Computed values

Q: What does DFT (LDA) give for chalcopyrite copper indium diselenide (space group I4̄2d)?
A: The cell volume is 371.9 Å³ and the number of atoms in the cell is 16.

Q: What does DFT-HSE06 give for Cd₂I₂BrCl (space group Cmc2₁)?
A: The unit-cell volume is 1009 Å³ and the number of formula units Z is 4.

Task: estimate the DFT (LDA) result for MoCu (space group P6̄m2).
Answer: unit cell volume 26.72 Å³, number of formula units Z 1 and volume per atom 13.36 Å³

Q: What does DFT-PBEsol give for MgHgZn₂Se₂S₂ (space group Cm)?
A: The cell volume is 368.9 Å³ and the number of formula units Z is 2.